Calculated properties

The (510) surface of Fe2Co13 (C2/m) (slab: large) was studied in r²SCAN, where its adsorption energy E_ads of O at the r2SCAN level equals -0.64 eV.